DFT results

Calculations on BaZrS3 (P6_3/mmc) with DFT (PBE) yield a conventional cell volume of 260.1 Å³ and a number of atoms in the cell of 10.

With PBE+SOC, we obtain for cubic CsPbF3 (Pm-3m) a conventional cell volume of 115.1 Å³ and a number of formula units Z of 1.

With MACE-MPA-0 (machine-learned potential), we obtain for IrNi3GeSi3 (Pm) a conventional cell volume of 105.2 Å³ and a number of atoms in the cell of 8.

With DFT (r2SCAN), we obtain for CdPa4O10 (I4/m) a conventional cell volume (30 atoms) of 398.1 Å³.